We ran DFT (r2SCAN) on Ti4ZnAl11 in P4mm and found that its plasma frequency is 3.56 eV, its rms Fermi velocity is 5.07 ×10⁵ m/s, its resistivity times mean free path is 20.7 ×10⁻¹⁶ Ω m², its lowest plasma frequency is 2.41 eV, its highest plasma frequency is 4.02 eV and its resistivity times mean free path along best axis is 16.1 ×10⁻¹⁶ Ω m².
We ran DFT (r2SCAN) on Fe5PdPt6 in Cmmm and found that its mean Bader charge (Fe) is 0.84 e, its mean Bader charge (Pd) is -0.12 e and its mean Bader charge (Pt) is -0.68 e.
We ran r²SCAN+rVV10 on the Au(111)/HfSiO4(100) interface (remark: this method failed a lab check: a work of adhesion's change between two substrates) and found that its work of separation is 0.620 J/m², its work of adhesion (at most twice the metal's surface energy) is 0.618 J/m² and its contact angle is 120 degrees.
When a pair made of a phosphorus substitutional on silicon and a phosphorus substitutional on silicon (P_Si–P_Si) in sinoite (Si2N2O) is calculated with hybrid DFT (HSE06), the metastable transition level above valence band (+2/+1) is 4.03 eV, the metastable transition level below conduction band (+2/+1) is 2.57 eV, the metastable transition level above valence band (+1/0) is 2.59 eV, the metastable transition level below conduction band (+1/0) is 4.02 eV, the metastable transition level above valence band (0/-1) is 5.79 eV and the metastable transition level below conduction band (0/-1) is 0.81 eV.
When Mg4Co in Ibam is calculated with DFT (r2SCAN), the mean Bader charge (Mg) is 0.84 e and the mean Bader charge (Co) is -3.37 e.
We ran r²SCAN+rVV10 on TaN(10-10) (P-6m2)/cubic PrMg2(100) and found that its work of separation is 1.88 J/m², its shortest distance across is 2.34 Å and its contact potential is 2.41 eV.
When BaHfSe3 in C2/c is calculated with r²SCAN+rVV10, the quadrupole coupling size (Hf) is 1045 MHz and the highest NQR line (Hf) is 219 MHz.
We ran DFT (LDA) on Cs2SrMgBi2 in P-4m2 and found that its lowest optical phonon at the zone centre (negative if imaginary) is 41.12 cm⁻¹.
We ran DFT (r2SCAN) on Sr2FeN2 in P-1 and found that its volume is 18.5 Å³ per atom.
We ran r²SCAN+rVV10 on La5AuTe4 in I4/m and found that its absorption of a small sphere in water (400 to 700 nm) is 18 μm²/μm³ and its absorption of a small sphere in water (700 to 1350 nm) is 14 μm²/μm³.
When the (111) face of CsLiSO3·2H2O in Cm is calculated with r²SCAN+rVV10 (remark: may be polar), the surface energy is 0.40 J/m².
When Fe4Pd5 in P63/mcm is calculated with DFT (r2SCAN), the nearest neighbours (Fe–Pd) is 2.48 Å, the nearest neighbours (Fe–Fe) is 2.61 Å and the nearest neighbours (Pd–Pd) is 2.61 Å.
When CoCm2(SO4)2(TeO3)2 in P-1 is calculated with r²SCAN+U, the sizes of spin moments (with spin-orbit coupling, Co) is 2.62 μB, the sizes of spin moments (with spin-orbit coupling, Cm) is 6.26 μB and the net spin moment (with spin-orbit coupling) is 3.00 μB per formula unit.
We ran DFT (LDA) on Ba2ZrTiN4 in P4mm (+2.4% biaxial strain in the (001) plane) and found that its lowest optical phonon at the zone centre (negative if imaginary) is 77.55 cm⁻¹.
We ran DFT (r2SCAN) on CeTc4P2 in Cmmm and found that its field gradient Vzz (P) is 6.32 ×10²¹ V/m² and its field gradient's asymmetry (P) is 0.17.
We ran DFT (r2SCAN) on CrNi2Ir in P4/mmm and found that its plasma frequency is 5.39 eV, its rms Fermi velocity is 3.67 ×10⁵ m/s, its resistivity times mean free path is 7.00 ×10⁻¹⁶ Ω m², its lowest plasma frequency is 5.14 eV, its highest plasma frequency is 5.84 eV and its resistivity times mean free path along best axis is 5.81 ×10⁻¹⁶ Ω m².
We ran r²SCAN+rVV10 on NiPdNbTe3 in P21/m and found that its colour CIELAB (L*) is 72, its colour CIELAB (a*) is 0.00, its colour CIELAB (b*) is -2 and its colour CIELAB (C*) is 2.
We ran DFT (r2SCAN) on Au3SnSb2 in I4/mmm and found that its formation energy is -0.06 eV per atom.
We ran r²SCAN+rVV10 on Ba2SiTe4 in P21/m and found that its percent change of axes for 1 percent of volume (a) is 0.53, its percent change of axes for 1 percent of volume (b) is 0.31 and its percent change of axes for 1 percent of volume (c) is 0.10.
We ran DFT (r2SCAN) on HfNb3Si2Ge2 in Pm and found that its mean distance from the Nb site to its 7 nearest neighbours is 2.702 Å.
We ran DFT (r2SCAN) on SrMgPtGa2 in Imm2 and found that its unscreened plasma energy of free electrons is 5.08 eV, its least unscreened plasma energy over polarisations is 4.50 eV, its lowest plasmon is 12.12 eV, its plasmonic quality −ε1/ε2 at 633 nm is 0.39, its sunlight absorbed by an opaque piece is 36 % and its daylight through a 10 nm film is 27 %.
When the (211) surface of Mg3Hg4Si3S13 in P-43n is calculated with r²SCAN+rVV10, the surface energy is 0.22 J/m².
We ran r²SCAN+rVV10 with HSE06 band edges on the Ni(111)/La2SiO5(−101) interface and found that its electron barrier is 2.83 eV.
When W7MoSe16 in P-6m2 is calculated with hybrid DFT (HSE06), the calculated band gap is 1.48 eV.
We ran PET-OMat-S (machine-learned potential) on Mn8Al in I4/mmm and found that its lowest optical phonon at the zone centre (negative if imaginary) is -44.50 cm⁻¹.
We ran r²SCAN+U on Ba2CrNbO6 in P63/mmc and found that its volume is 13.5 Å³ per atom.
When free holes in RhSeF in P3m1 is calculated with r²SCAN + SOC (remark: The undoped crystal's own electrons and holes change the coefficient by 10 μV/K or more up to 10¹⁸ per cm³ at 900 K, and the second set's often at heavier doping and lower temperature too. Those values hang on the gap, and on giving electrons and holes the same relaxation time. r2SCAN usually makes a gap too narrow. HSE06 gives these bands a gap of 1.67 eV), the Seebeck coefficient at 300 K (doping 1e+18 per cm³) is 488 μV/K, the Seebeck coefficient at 300 K (doping 1e+19 per cm³) is 293 μV/K, the Seebeck coefficient at 300 K (doping 1e+20 per cm³) is 120 μV/K and the Seebeck coefficient at 300 K (doping 1e+21 per cm³) is 35 μV/K.
We ran DFT (r2SCAN) on LaAgC in C2/m and found that its elastic constant (C46) is 9.8 GPa.
We ran DFT (r2SCAN) on the (100) face of Nb2Si in Pnma (outermost layer Nb, subsurface 2 Si) and found that its work function is 3.56 eV.
When MoCr2B4 in Immm is calculated with r²SCAN + SOC, the orbital moments (spins along b, Mo) is -0.002 μB.
We ran r²SCAN+rVV10 on CaSn5Te6 in C2/m and found that its elastic constant (C11) is 82.4 GPa, its elastic constant (C12) is 20.0 GPa, its elastic constant (C13) is 34.9 GPa, its elastic constant (C22) is 82.1 GPa, its elastic constant (C23) is 35.2 GPa and its elastic constant (C33) is 67.4 GPa.
When Mg2AgZn2Hg in C2/m ((001)-plane biaxial strain: +2.25%) is calculated with WC, the lowest optical phonon at the zone centre (negative if imaginary) is 19.90 cm⁻¹.